r²SCAN+rVV10 shifted to the HSE06 gap gives cubic K₆PbI₈ [Fm3̄m, No. 225] a direct absorption onset at α = 10 μm⁻¹ of 4.41 eV, a direct absorption coefficient at 589 nm of 0.00 per μm and an ideal solar cell efficiency for a 0.5 μm thick absorber with direct absorption only of 0.0 %.

r²SCAN shifted to the HSE06 gap gives rhombohedral Ba₂SrReO₆ [R3̄, No. 148] a direct absorption onset at α = 10 μm⁻¹ of 1.41 eV and an ideal solar cell efficiency for a 0.5 μm thick absorber with direct absorption only of 19.0 %.

r²SCAN shifted to the HSE06 gap predicts that cubic K₄NpTa₃O₁₂ [Im3̄m, No. 229] has a direct absorption onset at α = 10 μm⁻¹ of 4.63 eV, a direct absorption coefficient at 589 nm of 0.00 per μm and an ideal solar cell efficiency for a 0.5 μm thick absorber with direct absorption only of 4.2 %.

r²SCAN shifted to the HSE06 gap predicts that cubic KBiF₆ [Ia3̄, No. 206] has a direct absorption onset at α = 10 μm⁻¹ of 5.86 eV, a direct absorption coefficient at 589 nm of 0.00 per μm and an ideal solar cell efficiency for a 0.5 μm thick absorber with direct absorption only of 0.0 %.

r²SCAN shifted to the HSE06 gap predicts that cubic Cs₄CaHg₃F₁₂ [Im3̄m, No. 229] has a direct absorption onset at α = 10 μm⁻¹ of 5.30 eV, a direct absorption coefficient at 589 nm of 0.00 per μm and an ideal solar cell efficiency for a 0.5 μm thick absorber with direct absorption only of 0.0 %.

r²SCAN shifted to the HSE06 gap predicts that ScGaF6 [Fm-3m] has a direct absorption onset at α = 10 μm⁻¹ of 9.43 eV, a direct absorption coefficient at 589 nm of 0.00 per μm and an ideal solar cell efficiency for a 0.5 μm thick absorber with direct absorption only of 0.0 %.